Calculations on Ru/Si site exchange in Ru4 Si3 (Pnma, No. 62) (charge: 0) with DFT (r2SCAN) yield a formation energy of a close antisite pair of 1.76 eV.
Calculations on S1 Sn3 Y5 (P6₃/mcm, No. 193) with DFT (r2SCAN) yield an electron occupation of the 4d subshell per yttrium atom of 2.0, an Y 4d-band center vs. EF (occupied states) of -2.42 eV, an electron occupation of the 5s subshell per tin atom of 1.4, a Sn 5s-band center vs. EF (occupied states) of -7.54 eV, an electron occupation of the 5p subshell per tin atom of 3.2 and a Sn 5p-band center vs. EF (occupied states) of -2.12 eV.
With r2SCAN+SOC, we obtain for ordered Sr₀.₇₅Ca₀.₂₅Te (Cmmm, No. 65) an intrinsic Seebeck coefficient at 900 K with DOS scattering of -194 μV/K.
Calculations on Fe2Ni5Ga (Fmmm) with DFT (r2SCAN) yield a mean Bader atomic volume of iron of 10.5 Å^3, a mean Bader atomic volume of nickel of 11.4 Å^3 and a mean Bader atomic volume of gallium of 11.4 Å^3.
Calculations on Ga1 Mn2 Se8 V2 (Imm2, No. 44) with DFT (r2SCAN) yield an electron occupation of the 3d subshell per manganese atom of 5.3, a Mn 3d-band center vs. EF (occupied states) of -3.53 eV, an electron occupation of the 4s subshell per gallium atom of 1.1, a Ga 4s-band center vs. EF (occupied states) of -7.89 eV, an electron occupation of the 4p subshell per gallium atom of 1.7 and an electron occupation of the 3d subshell per vanadium atom of 3.7.
Calculations on Ag1 Te2 Y1 (P-42₁m, No. 113) with hybrid DFT (HSE06) yield a high-frequency relative permittivity of 9.06, a n of 3.01, a birefringence Δn of 0.137, a normal-incidence reflectance below the band gap of 0.251 and an αel of 20.4 Å³ per formula unit.
With r2SCAN+rVV10, we obtain for Cl6 Hg1 Np1 Sn1 (P312, No. 149) an EFG asymmetry parameter η at the Sn site of 0.00, a principal component of the electric field gradient at the chlorine site of -5.23 ×10²¹ V/m², an EFG asymmetry parameter η at the Cl site of 0.90, a Cl NQCC (absolute value) of 10.3 MHz and a position of the highest-frequency peak in the chlorine NQR spectrum of 5.83 MHz.
Calculations on a-La₂₂.₆Si₁₄.₅O₆₂.₉ with r2SCAN+rVV10 (remark: a learned potential made the glass; this method failed its lab check; its conductivities tend to be low) yield a harmonic (Allen-Feldman) thermal conductivity at 100 K of 0.367 W m⁻¹ K⁻¹, a harmonic (Allen-Feldman) thermal conductivity at 150 K of 0.476 W m⁻¹ K⁻¹, a harmonic (Allen-Feldman) thermal conductivity at 200 K of 0.549 W m⁻¹ K⁻¹, a harmonic (Allen-Feldman) thermal conductivity at 250 K of 0.599 W m⁻¹ K⁻¹, a harmonic (Allen-Feldman) thermal conductivity at 400 K of 0.680 W m⁻¹ K⁻¹ and a harmonic (Allen-Feldman) thermal conductivity at 500 K of 0.707 W m⁻¹ K⁻¹.